Calculated properties

Calculations on ZrWGe (space group P3m1) with SCAN yield a unit cell volume of 55.31 Å³ and a number of atoms in the cell of 3.
Calculations on Rb2AlBO4 (space group #216) with r²SCAN yield a unit cell volume of 416.3 Å³, a number of formula units Z of 4 and a volume per atom of 13.01 Å³.
With PBEsol, we obtain for BaCdIrZn6 (space group #156) a unit cell volume (Z = 1) of 163.1 Å³.
With CHGNet 0.3.0 (machine-learned potential), we obtain for Sn3SiO8 (space group #10) a unit cell volume of 136.5 Å³ and a number of formula units Z of 1.
With r²SCAN+rVV10, we obtain for face-centered cubic Co a unit cell volume (4 atoms) of 42.84 Å³.
Calculations on 2H delafossite CuInO2 with r²SCAN yield a unit cell volume (Z = 2) of 109.4 Å³.
Calculations on CaMnSO2 (space group #123) with LDA yield a unit cell volume of 63.56 Å³ and a number of formula units Z of 1.
Calculations on Ga3ZrO6 (space group #12) with r²SCAN yield a unit cell volume of 537.2 Å³ and a number of formula units Z of 4.